First-principles data

With BEEF-vdW against the same mixture relaxed again, we obtain for MgHf3S6 (space group C2/m, #12) (compare: mixture) an E(compound) − E(competing-phase mixture) in BEEF-vdW of 20 meV atom⁻¹.